Simulation summary

| Formula | Space group | Theory | Remark | Result |
|---|---|---|---|---|
| F12Mo2NbV | I4/mmm | r2SCAN meta-GGA | not the ground state; doubtful: two programs disagree under PBEsol | cell volume (32 atoms) 538.6 Å³ |
| Al4Fe3Ru | P4/mmm | DFT (PBEsol) | - | cell volume (Z = 1) 95.85 Å³ |